First-principles data

Ag2SbSe3 in Cmc2_1, no. 36 | r2SCAN+rVV10 | energy above hull 123 meV/atom | cohesive energy 2.94 eV/atom | states at Fermi level 0.63 per eV per atom | unenhanced Sommerfeld coefficient 8.82 mJ/(mol K²) | density 5.63 g/cm³ | formation energy with spin-orbit coupling -0.065 eV/atom
K2Te2O5 in P2_1/c, no. 14 | DFT (r2SCAN) | isochoric heat capacity (50 K) 54.9 J/(mol K) | isochoric heat capacity (100 K) 109.8 J/(mol K) | isochoric heat capacity (200 K) 161.1 J/(mol K) | isochoric heat capacity (298 K) 185.4 J/(mol K) | isochoric heat capacity (600 K) 211.5 J/(mol K) | isochoric heat capacity (1000 K) 219.6 J/(mol K)
ZrTi in Pmc2_1, no. 26 | DFT (r2SCAN) | energy above hull 51 meV/atom | cohesive energy 5.14 eV/atom | states at Fermi level 0.74 per eV per atom | unenhanced Sommerfeld coefficient 3.48 mJ/(mol K²) | density 5.67 g/cm³
LaRhCuGaSn in P4/nmm | DFT (r2SCAN) | energy above hull 15 meV/atom | cohesive energy 4.56 eV/atom | states at Fermi level 0.45 per eV per atom | unenhanced Sommerfeld coefficient 5.30 mJ/(mol K²) | density 8.05 g/cm³ | formation energy with spin-orbit coupling -0.684 eV/atom
Ti3Cu4Zn2 in Cccm, no. 66 | DFT (r2SCAN) | energy above hull 28 meV/atom | cohesive energy 3.78 eV/atom | states at Fermi level 0.39 per eV per atom | unenhanced Sommerfeld coefficient 8.37 mJ/(mol K²) | density 7.27 g/cm³
CrIn4 in Im-3m, no. 229 | PBEsol+DMFT | electronic heat capacity coefficient γ 2.675 mJ/(mol K²)
Au4Al with 8 of 16 Au atoms replaced by Fe | DFT (r2SCAN) (remark: it fails the test of stability) | volume change on forming from the elements 0.62 % | heat of formation -0.1096 eV/atom | energy above competing phases 0.0813 eV/atom
YCoCuGe2 in I-4m2, no. 119 | DFT (r2SCAN) | energy above hull 25 meV/atom | cohesive energy 4.63 eV/atom | states at Fermi level 0.30 per eV per atom | unenhanced Sommerfeld coefficient 3.55 mJ/(mol K²) | density 7.22 g/cm³
Ti4ZnIn3 in P4/mmm | DFT (r2SCAN) | energy above hull 16 meV/atom | cohesive energy 3.68 eV/atom | states at Fermi level 0.48 per eV per atom | unenhanced Sommerfeld coefficient 9.04 mJ/(mol K²) | density 6.87 g/cm³
Sr2Pt4InSb3 in P-4m2 | DFT (r2SCAN) | energy above hull 18 meV/atom | cohesive energy 4.50 eV/atom | states at Fermi level 0.49 per eV per atom | unenhanced Sommerfeld coefficient 11.6 mJ/(mol K²) | density 10.3 g/cm³ | formation energy with spin-orbit coupling -0.834 eV/atom
Ti6RhSb2 in P-62m, no. 189 | DFT (r2SCAN) | energy above hull 50 meV/atom | cohesive energy 4.83 eV/atom | states at Fermi level 0.73 per eV per atom | unenhanced Sommerfeld coefficient 15.48 mJ/(mol K²) | density 6.54 g/cm³ | formation energy with spin-orbit coupling -0.539 eV/atom
Ta4ReWCr2 in Pmm2, no. 25 | PBEsol+DMFT | electronic heat capacity coefficient γ 14.104 mJ/(mol K²)
Ni5CuZn3 in P-62m, no. 189 | DFT (r2SCAN) | energy above hull 91 meV/atom | cohesive energy 3.59 eV/atom | states at Fermi level 0.65 per eV per atom | unenhanced Sommerfeld coefficient 13.68 mJ/(mol K²) | density 8.94 g/cm³
ZrNi2Al5 in I4/mmm | PBEsol+DMFT | electronic heat capacity coefficient γ 5.976 mJ/(mol K²)
CdInPSe in R3m, no. 160 | PET-OMAD-S (machine-learned potential) | lowest optical phonon at the zone centre (negative if imaginary) 42.75 cm⁻¹ | mean linear thermal expansion coefficient at 300 K 5.423 10⁻⁶/K | mean Grüneisen parameter at 300 K 0.640 | heat capacity at constant pressure at 300 K 93.76 J/(mol K) | entropy at 298.15 K 148.64 J/(mol K)
ScHf2Ge2 in P4/mbm, no. 127 | DFT (r2SCAN) | energy above hull 73 meV/atom | cohesive energy 5.64 eV/atom | states at Fermi level 0.58 per eV per atom | unenhanced Sommerfeld coefficient 6.90 mJ/(mol K²) | density 9.55 g/cm³ | formation energy with spin-orbit coupling -0.743 eV/atom